Calculated properties

At the r2SCAN level, InAm2NbO7 in Imma shows an energy above hull of 8 meV/atom, a cohesive energy of 5.92 eV/atom, a density of 9.01 g/cm³ and a formation energy with spin-orbit coupling of -2.912 eV/atom.